Simulation summary

* BiMgVO5 (space group P21/c), hole transport: r2SCAN+SOC Seebeck coefficient at 900 K (doping 1e+18 per cm³) 820 μV/K, Seebeck coefficient at 900 K (doping 1e+19 per cm³) 622 μV/K, Seebeck coefficient at 900 K (doping 1e+20 per cm³) 423 μV/K, Seebeck coefficient at 900 K (doping 1e+21 per cm³) 221 μV/K